* orthorhombic technetium hexafluoride: r²SCAN+rVV10 energy above the convex hull 0.0 meV/atom, cohesive energy 3.89 eV/atom, crystallographic density Dx 3.84 g/cm³ [experiment: TcF6 (cubic, Im-3m): density = 3 g/cm³ (298 K)]